Computed values

iron(III) selenide (Fe$_{2}$Se$_{3}$) in R-3c / r2SCAN / mean altermagnetic splitting 0.097 eV / lead of the best altermagnetic order over the best other 143.7 meV per magnetic atom